* Ruddlesden-Popper Ba2ZrO4 (I4/mmm), +2% uniaxial strain along [100], other dimensions held: DFT (PBEsol) energy relative to the unstrained cell 4.172 meV/atom, uniaxial stress, positive in tension 4.223 GPa
* In4AsPSb2 (I-4, No. 82), +2.25% shear strain between [001] and [110]: HSE06 hybrid DFT calculated band gap 0.4 eV
* Cs6OTeS (P3m1, No. 156): MACE-MPA-0 (machine-learned potential) volume 42 Å³/atom
* ordered CuSe1.5S0.5 (Pm, No. 6): r2SCAN meta-GGA electrons per atom (filled shells, Cu 3d) 9.6, band centre from the Fermi level (filled shells, Cu 3d) -2.77 eV, electrons per atom (filled shells, Se 4p) 4.3, band centre from the Fermi level (filled shells, Se 4p) -3.95 eV, electrons per atom (filled shells, S 3p) 4.5, band centre from the Fermi level (filled shells, S 3p) -4.21 eV
* V3MoRu (C2/m): r2SCAN meta-GGA reflectance (450 nm) 61 %, reflectance (550 nm) 60 %, reflectance (633 nm) 61 %, reflectance (650 nm) 61 %
* HfLi2O3 (C2/c, No. 15), F_O defect, site 8f at 0.23 0.42 0.51: r²SCAN with HSE06 band edges (remark: further charges may be stable) emission width at 300 K (hole capture at charge 0) 0.76 eV
* PaGdO4 (R-3m, No. 166): r2SCAN meta-GGA mean Bader charge (Gd) 2.20 e, mean Bader charge (Pa) 2.98 e, mean Bader charge (O) -1.30 e
* montroydite (HgO): HSE06+BSE binding energy of the lowest direct exciton 0.529 eV
* Au5Cs7O2 (Immm, No. 71): r²SCAN + spin-orbit coupling valence spin splitting 0.00 meV, valence spin splitting coefficient α 0.00 eV Å, conduction spin splitting 0.00 meV, conduction spin splitting coefficient α 0.00 eV Å
* ordered Hg0.5Zn0.5Te (P-4m2, No. 115), electron transport: r²SCAN + spin-orbit coupling (remark: The undoped crystal's own electrons and holes change the coefficient by 10 μV/K or more up to 10¹⁸ per cm³ at 900 K, and the second set's often at heavier doping and lower temperature too. Those values hang on the gap, and on giving electrons and holes the same relaxation time. r2SCAN usually makes a gap too narrow. HSE06 gives these bands a gap of 0.67 eV) highest power factor over relaxation time (300 K) 0.73 ×10¹⁰ W/(m K² s), highest power factor over relaxation time (600 K) 3.1 ×10¹⁰ W/(m K² s), highest power factor over relaxation time (900 K) 8.8 ×10¹⁰ W/(m K² s)
* PdO2 (P63mc): r²SCAN+rVV10 energy above hull 32 meV/atom, cohesive energy 3.85 eV/atom, density 6.82 g/cm³ [observed: PdO2 (rutile, P42/mnm): density 7.44 g/cm³ (powder, pycnometric)]
* CrBaO4(210) surface (Pnma, No. 62), outermost layer O, subsurface O and BaCrO2: r2SCAN meta-GGA outer atoms move out from slab middle (O) 0.14 Å